Calculated properties

CoIr2 in Immm, No. 71 by DFT-r2SCAN -> mean Bader basin volume (Co) 9.6 Å³, mean Bader basin volume (Ir) 15.0 Å³
Ti3Te2 in I4/mmm, No. 139 by DFT-r2SCAN -> density 5.79 g/cm³, cohesive energy 4.35 eV/atom, states at Fermi level 0.639 per eV per atom
C8H8Br2 in P21/c, No. 14 by r²SCAN+rVV10 -> mean Bader basin volume (C) 10.0 Å³, mean Bader basin volume (H) 6.4 Å³, mean Bader basin volume (Br) 34.4 Å³
In2S3 in I41/amd by DFT-r2SCAN -> electron density of states mass 0.19 m_e, effective density of conduction states at 300 K 2.1e+18 per cm³, distance to the next conduction band 0.47 eV, hole mass 1.6 m_e, hole density of states mass 4.7 m_e, effective density of valence states at 300 K 2.6e+20 per cm³
Y2B2O4SeS in Cm, No. 8 by DFT-r2SCAN -> lattice constant a 16.48 Å, lattice constant b 5.514 Å, lattice constant c 4.166 Å, density 3.284 g/cm³, mean distance to the nearest neighbour 1.815 Å, β of the conventional cell 90.08 °
SrZrSi3O9 in P-6c2, No. 188, absolute temperature 300 K by DFT-r2SCAN -> median free path (heat carriers) 21 nm, median speed (heat carriers) 3.1 km/s, median lifetime (heat carriers) 7.0 ps
Sc4AlInSi4 in P4/m, No. 83 by rSCAN (remark: doubtful: it includes the strain energy of another functional's geometry) -> formation energy -0.7 eV per atom
MgNiAs in R-3m, No. 166 by DFT-r2SCAN -> unscreened plasma energy of free electrons 4.30 eV, least unscreened plasma energy over polarisations 4.15 eV, lowest plasmon 17.30 eV, sunlight absorbed by an opaque piece 56 %, daylight through a 10 nm film 46 %, width of hyperbolic range 0.00 eV